Simulation summary

Calculations on trigonal CeCs$_2$Cl$_6$ (P$\bar{3}$m1) with OFR2 yield a unit cell volume of 280.9 Å³ and a number of formula units Z of 1.
Calculations on tetragonal ZrHf$_3$S$_8$ (I$\bar{4}$2m) with SevenNet-l3i5 (machine-learned potential) yield a cell volume V (24 atoms) of 499.6 Å³.
With SevenNet-0 (machine-learned potential), we obtain for orthorhombic In$_4$Sc$_4$Lu$_3$YO$_2$ (Amm2) a unit cell volume (28 atoms) of 630.2 Å³.
With r2SCAN+rVV10, we obtain for orthorhombic AgCNO (Cmcm) a cell volume (16 atoms) of 228.8 Å³ and a volume per atom of 14.30 Å³.
With DFT-HSE06, we obtain for ZrCuAl (P-6m2) a unit cell volume of 101.5 Å³, a number of atoms in the cell of 6 and a volume per atom of 16.92 Å³.
Calculations on hexagonal diamond (C) with DFT-PBE yield a unit-cell volume (4 atoms) of 22.87 Å³.
Calculations on monoclinic PbGe$_4$Se$_2$Te$_3$ (Cm) with DFT-PBEsol yield a unit cell volume of 512.7 Å³, a number of formula units Z of 2 and a volume per atom of 25.64 Å³.
With DFT-r2SCAN, we obtain for orthorhombic CrTi$_2$N$_3$ (Immm) a unit cell volume (Z = 2) of 111.6 Å³.
Calculations on monoclinic Ni$_7$Pd$_3$ (C2/m) with DFT-r2SCAN yield a conventional cell volume of 240.0 Å³, a number of formula units Z of 2 and a volume per atom of 12.00 Å³.
Calculations on orthorhombic ZnCdMgS$_3$ (Imm2) with DFT (LDA) yield a volume of the conventional unit cell (12 atoms) of 260.8 Å³.
With MACE-MPA-0 (machine-learned potential), we obtain for orthorhombic Ni$_2$Co$_2$AsP (Imma) a unit cell volume of 285.1 Å³, a number of formula units Z of 4 and a volume per atom of 11.88 Å³.
Calculations on monoclinic Pu$_2$ZnCa$_3$N$_6$ (C2/m) with DFT-r2SCAN yield a unit cell volume (Z = 2) of 346.6 Å³ and a volume per atom of 14.44 Å³.
With DFT-PBEsol, we obtain for PdCu2In (P4/mmm) a cell volume of 57.19 Å³, a number of atoms in the cell of 4 and a volume per atom of 14.30 Å³.
With DFT-PBEsol, we obtain for rhombohedral InLi$_2$RbCl$_6$ (R$\bar{3}$) a cell volume V (hexagonal axes, 30 atoms) of 818.8 Å³ and a volume per atom of 27.29 Å³.
Calculations on tetragonal Na$_2$TeO$_4$ (I4/mmm) with DFT (LDA) yield a unit cell volume (14 atoms) of 177.6 Å³ and a volume per atom of 12.69 Å³.
Calculations on monoclinic Pt$_4$SrAs$_6$ (C2/c) with r2SCAN+rVV10 yield a cell volume V (Z = 4) of 861.5 Å³.
With DFT-r2SCAN, we obtain for hexagonal LuSeF (P6$_3$/mmc) a cell volume of 242.0 Å³ and a number of atoms in the cell of 12.
With DFT-PBEsol, we obtain for orthorhombic Mo$_3$TaTi (Fmm2) a volume of the conventional unit cell (20 atoms) of 315.8 Å³.
With DFT-r2SCAN, we obtain for monoclinic Ba$_5$P (C2/m) a volume of the conventional unit cell (Z = 2) of 636.2 Å³.
Calculations on A-site-ordered perovskite Cu$_3$Cr$_4$YO$_{12}$ with r2SCAN+rVV10 (remark: doubtful) yield a unit cell volume (Z = 2) of 377.2 Å³ and a volume per atom of 9.431 Å³.
Calculations on monoclinic Pt$_2$NbS$_6$ (C2/m) with rVV10 yield a volume of the unit cell of 371.7 Å³ and a number of atoms in the cell of 18.
Calculations on orthorhombic Ni$_3$Ti$_2$Si$_4$ (Cmce) with r2SCAN+rVV10 yield a cell volume V of 444.1 Å³ and a number of formula units Z of 4.
With HSE06+D3, we obtain for orthorhombic CTe$_2$ (Cmce) a unit cell volume of 447.9 Å³, a number of formula units Z of 4 and a volume per atom of 37.32 Å³.
Calculations on HfZrMnFe (F-43m) with DFT-r2SCAN yield a unit cell volume (16 atoms) of 280.3 Å³.